Q: What does hybrid DFT (HSE06) give for Ta3W2Cu [P4/mmm]?
A: The mean atomic volume is 16.3 Å³ per atom.